First-principles data

- GeTeS (Cc): r²SCAN+rVV10 unit cell volume (Z = 12) 1114 Å³